Simulation summary

* F18 Pb3 Y4 [#114]: r²SCAN magnetic moment per formula unit 0.00 μB
* MgFeF6 [P-1]: r2SCAN+U magnetic moment per formula unit 0.00 μB
* F6 Rb1 U1 [#148]: r²SCAN (remark: another spin order may be lower) magnetic moment per formula unit 1.00 μB
* In1 Rb1 Se2 [#140]: r2SCAN+rVV10 magnetic moment per formula unit 0.00 μB
* O15 Sr5 Ti4 [#12]: r2SCAN+U magnetic moment per formula unit 0.00 μB
* Mo1 Nb2 O7 [#12]: r2SCAN+rVV10 (remark: the magnetic order is undecided) magnetic moment per formula unit 0.57 μB
* Mn2 S4 Zn1 [#227]: GGA-PBEsol magnetic moment per formula unit 4.02 μB
* I1 Ir1 Y1 [#12]: r2SCAN+rVV10 magnetic moment per formula unit 0.00 μB
* B5 C2 [#12]: r²SCAN magnetic moment per formula unit 0.00 μB
* In1 K1 Mo6 S6 [#174]: r²SCAN magnetic moment per formula unit 0.00 μB
* Cs1 Cu1 Na2 O2 [#58]: r²SCAN magnetic moment per formula unit 0.00 μB
* UPt2Sn [P63/mmc]: OFR2 (remark: other calculations of this phase find no net moment) magnetic moment per formula unit 1.94 μB
* Cl6 K1 Ni1 Rh1 [#162]: PBEsol+SOC (remark: another spin order may be lower) magnetic moment per formula unit 2.01 μB
* orthorhombic PbBi2Nb2O9: r²SCAN magnetic moment per formula unit 0.00 μB
* Mo5Ge3 [I4/mcm]: r²SCAN magnetic moment per formula unit 0.00 μB
* Ba1 Cu1 Si1 Sr1 [#160]: r2SCAN+rVV10 magnetic moment per formula unit 0.00 μB
* B3 Na1 O5 [#9]: GGA-PBE magnetic moment per formula unit 0.00 μB
* Ti1 Zn4 Zr1 [#216]: rVV10 magnetic moment per formula unit 2.00 μB
* Hf3 S8 Sn1 [#164]: r2SCAN+rVV10 magnetic moment per formula unit 0.00 μB
* Al1 In1 N2 [#26]: r2SCAN+rVV10 magnetic moment per formula unit 0.00 μB
* F3 O3 P1 Th1 [#9]: r²SCAN magnetic moment per formula unit 0.00 μB
* Ba1 Mn1 O6 Te1 [#149]: r2SCAN+U+rVV10 magnetic moment per formula unit 0.00 μB
* Cs1 Gd1 Te3 Zn1 [#63]: PBE+D3 (remark: in its own antiferromagnetic order) magnetic moment per formula unit 0.00 μB
* Al1 N9 [#148]: r²SCAN magnetic moment per formula unit 0.00 μB